Simulation summary

compound & symmetry & case & method & remark & surface energy [J/m^2] \\
\hline
Fe3 Ga1 Si2 Ti3 & P6̄2m & (101̄0) surface & r²SCAN & - & 2.3 \\
Cu2 In4 Sr3 & C2/m & (110) surface, t_film = 12.9 Å & r²SCAN & doubtful: the cells may differ in a second way, such as a distortion that only some of them made, so their differences needn't come from the stated change & 0.8 \\
NiTe (nickel(II) telluride) & I4/m & (100) surface, t_film = 4.5 Å & PET-OMat-S (machine-learned potential) & - & 0.4 \\
Zr8Ta3SbO26 & P1 & (411) surface & r²SCAN & - & 1.3 \\